Simulation summary

SrCaAl2O5 (Cm) / DFT (LDA) (remark: doubtful: it includes the strain energy of another functional's geometry) / mixing energy relative to Ca2Al2O5 and Sr2Al2O5 in the Ima2 structure: 14.81 meV/atom